| compound | space group | functional | Al 3p PDOS per atom integrated over occupied states | band center ε_3p − E<sub>F</sub> of occupied Al states [eV] |
|---|---|---|---|---|
| LaAu<sub>3</sub>Al<sub>2</sub> | Cmcm, #63 | DFT (r2SCAN) | 2.5 | -3.72 |